{"compound": "TbCe3La4N8", "space_group": "R-3m", "method": "DFT (r2SCAN)", "Ce local moment (Tb 4f moments not included) [Bohr magnetons]": 0.45}